Calculations on ordered Sn$_{0.25}$Ge$_{0.75}$ (space group P$\bar{4}$m2, #115) with HSE06 with spin-orbit coupling yield a Weyl node separation (nodes closest to E$_F$, HSE06) of 0.00 Å⁻¹ and a log₁₀ of the HSE06 free-electron density n (cm⁻³) at 300 K of 18.7.